Calculated properties

[HSE06 defect energies with mass action] niobium-doped WS2 with a dopant concentration of 10^20.6 cm⁻³, grown at 1100 °C and anion share 0.4: log10 of the holes per cm³ = 20.60, supersaturation = 0.136 eV